First-principles data

| Crystal | Space group | Functional | Remark | Result |
|---|---|---|---|---|
| La2O2Te | #164 | r²SCAN | - | unit-cell volume (Z = 1) 113.2 Å³; volume per atom 22.65 Å³ |
| ZrPdNiAl | #216 | r2SCAN+rVV10 | - | unit-cell volume (Z = 4) 244.5 Å³ |
| Ge14Si17P | Pm | r²SCAN | - | unit-cell volume (32 atoms) 673.9 Å³ |
| WOs | Pnma | r²SCAN | - | unit-cell volume (8 atoms) 120.6 Å³ |
| Y2SiSe | #166 | r2SCAN+rVV10 | - | unit-cell volume (hexagonal axes, 12 atoms) 295.6 Å³ |
| BiMg2GaS5 | #156 | r²SCAN | - | unit-cell volume 195.4 Å³; number of atoms in the cell 9; volume per atom 21.71 Å³ |
| HfCoNiIn | #216 | HSE12s | - | unit-cell volume 251.1 Å³; number of formula units Z 4 |
| Ta2MoCd | #225 | r²SCAN | - | unit-cell volume 283.1 Å³; number of atoms in the cell 16; volume per atom 17.69 Å³ |
| BaPtGa3 | #107 | HSE | - | unit-cell volume 220.3 Å³; number of atoms in the cell 10 |
| Al4SeS3 | #156 | RPBE+D3 | - | unit-cell volume 182.5 Å³; number of formula units Z 1; volume per atom 22.81 Å³ |
| Hf2Zr4MnSn2 | Amm2 | MACE-MPA-0 (machine-learned potential) | doubtful: it relaxed to a cell whose proportions differ from the given one's by over 8% | unit-cell volume 384.1 Å³; number of atoms in the cell 18 |
| ZnHgSeTe | P3m1 | SevenNet-l3i5 (machine-learned potential) | - | unit-cell volume (12 atoms) 360.7 Å³ |
| wurtzite CdSe | - | Stillinger-Weber (force field) | - | unit-cell volume 110.7 Å³; number of formula units Z 2; volume per atom 27.68 Å³ |
| Sb3Te2 | #12 | SG4 | - | unit-cell volume 298.0 Å³; number of formula units Z 2 |
| NaZnAs | P4/nmm | GGA-PBEsol | - | unit-cell volume 119.6 Å³; number of formula units Z 2 |
| LaYAl2O6 | #44 | r²SCAN | - | unit-cell volume 210.7 Å³; number of atoms in the cell 20 |
| AcTh2PS4 | P212121 | r2SCAN+rVV10 | - | unit-cell volume 779.2 Å³; number of formula units Z 4 |
| MgHgZnS3 | #156 | GGA-PBE | - | unit-cell volume (Z = 1) 142.1 Å³ |
| fluorite-type SrCl2 | - | GGA-PBEsol | - | unit-cell volume 329.5 Å³; number of formula units Z 4 |
| Ba4ScRh5 | #65 | r²SCAN | - | unit-cell volume (Z = 2) 560.8 Å³; volume per atom 28.04 Å³ |
| Lu2Si2O7 | #227 | MACE-MPA-0 (machine-learned potential) | - | unit-cell volume 870.5 Å³; number of formula units Z 8; volume per atom 9.892 Å³ |
| SrRh6As4 | #187 | GGA-PBE | - | unit-cell volume (Z = 1) 177.9 Å³ |
| CoMnSe2 | #33 | r²SCAN | - | unit-cell volume 369.0 Å³; number of atoms in the cell 16 |
| RaFe2(PO4)2 | #14 | r2SCAN+U | - | unit-cell volume (52 atoms) 712.9 Å³; volume per atom 13.71 Å³ |
| cubic NaTaO3 | - | GGA-PBE | - | unit-cell volume 63.02 Å³; number of formula units Z 1; volume per atom 12.60 Å³ |
| HfTi4MoSi4 | #83 | PET-OMat-S (machine-learned potential) | - | unit-cell volume 155.4 Å³; number of atoms in the cell 10 |
| ordered In0.5Ga0.5P0.5Sb0.5 | #156 | GGA-PBEsol | - | unit-cell volume (4 atoms) 107.9 Å³ |
| Cr3Rh5 | Amm2 | r²SCAN | doubtful | unit-cell volume (16 atoms) 219.2 Å³ |
| ordered Mg0.4Cd0.2Zn0.4Se | #119 | MS-PBEl | - | unit-cell volume (20 atoms) 518.2 Å³ |
| Fe8Li3ZnGe4 | #139 | MACE-MPA-0 (machine-learned potential) | - | unit-cell volume 397.0 Å³; number of atoms in the cell 32 |
| MgBeSe2 | #33 | r2SCANh | - | unit-cell volume (Z = 4) 341.1 Å³ |
| KAgH3 | #139 | MS1 | - | unit-cell volume 286.4 Å³; number of formula units Z 4 |